DFT results

| Compound | Symmetry | Functional | Result |
|---|---|---|---|
| Mg₂₄IrN₁₅ | R3̄ | HSEsol | unit cell volume (hexagonal axes, 120 atoms) 1501 Å³; volume per atom 12.51 Å³ |
| SrBa₂Zn₂Ga₂ | R3̄m | PET-OMat-S (machine-learned potential) | unit cell volume (hexagonal axes, Z = 3) 728.7 Å³ |
| Ba₃Ag₂Au₃ | Cmcm | r2SCAN | unit cell volume (32 atoms) 965.8 Å³ |
| α-BeO | - | BEEF-vdW | unit cell volume 28.44 Å³; number of atoms in the cell 4 |
| Ca4Pd4MgZn | C2/m | r2SCAN | unit cell volume (20 atoms) 438.2 Å³; volume per atom 21.91 Å³ |
| HfV₄W₄ | Imm2 | PBEsol | unit cell volume 269.2 Å³; number of atoms in the cell 18 |
| LaYTi₂O₆ | P4/mmm | MACE-MPA-0 (machine-learned potential) | unit cell volume (10 atoms) 121.1 Å³; volume per atom 12.11 Å³ |
| Ga₂Sb | P6₃/mmc | SCAN | unit cell volume 129.6 Å³; number of atoms in the cell 6; volume per atom 21.61 Å³ |
| Cd2Zn2Se3Te | P3m1 | PBEsol | unit cell volume (8 atoms) 211.8 Å³ |
| ordered FeCoSi₀.₇₅Ge₀.₂₅ | Pm | PBEsol | unit cell volume (12 atoms) 128.9 Å³; volume per atom 10.74 Å³ |
| Al₂SbAs | Pmc2₁ | PET-OMAD-S (machine-learned potential) | unit cell volume 206.7 Å³; number of formula units Z 2 |
| CuGe₂As₃ | Imm2 | vdW-DF2 | unit cell volume 305.9 Å³; number of formula units Z 2 |